Computed values

Crystal	Space group	Theory	DOS within ~0.2 eV of EF [states/eV per atom]
Nb3W2Mo	Amm2	r2SCAN+D3(BJ)	0.622